HgZnTe2 (P-4m2, tetragonal) was studied in PET-OMat-S (machine-learned potential), where its unit cell volume (4 atoms) equals 132.2 Å³.

Li3AuS2 (Ibam, orthorhombic) was studied in r2SCAN, where its unit-cell volume (Z = 4) equals 410.2 Å³.

Within PET-MAD-S 1.6 (machine-learned potential), PbFCl-type LaSF is found to have a unit cell volume of 114.7 Å³ and a number of formula units Z of 2.

Within r2SCAN, Rb2ThF6 (P-62m, hexagonal) is found to have a unit cell volume (9 atoms) of 156.1 Å³.

Within LDA, CaAg2Ga3 (P6/mmm, hexagonal) is found to have a volume of the unit cell (6 atoms) of 108.7 Å³ and a volume per atom of 18.12 Å³.

NbMoCo6 (P-6m2, hexagonal) was studied in MACE-MPA-0 (machine-learned potential), where its conventional cell volume equals 94.98 Å³ and its number of atoms in the cell equals 8.

Within PBEsol, PtAg3 (I4/mmm, tetragonal) is found to have a unit-cell volume of 129.0 Å³ and a number of atoms in the cell of 8.

CrSi2 (I4/mmm) was studied in r2SCAN, where its unit-cell volume (Z = 2) equals 69.66 Å³.

Within r2SCAN, LaMgAg4 (Cmmm, orthorhombic) is found to have a cell volume (12 atoms) of 258.6 Å³.

Within HSE06, Mg2Zn3Se5 (I-4m2) is found to have a unit cell volume of 488.5 Å³ and a number of atoms in the cell of 20.

SrLa6Al2ThN6 (Amm2, orthorhombic) was studied in r2SCAN, where its cell volume V equals 668.8 Å³ and its number of formula units Z equals 2.

Within PET-MAD-S 1.6 (machine-learned potential), Rb4AuCl3 (Pm-3m) is found to have a volume of the conventional unit cell (8 atoms) of 299.7 Å³.